wurtz-stannite Cu2MgSiS4 was studied in r²SCAN, static, by perturbation theory, where its zero-frequency second-order non-linear optical coefficient d of the powder equals 2.68 pm/V and its maximum co-polarised NLO coefficient d in the static limit equals 4.42 pm/V.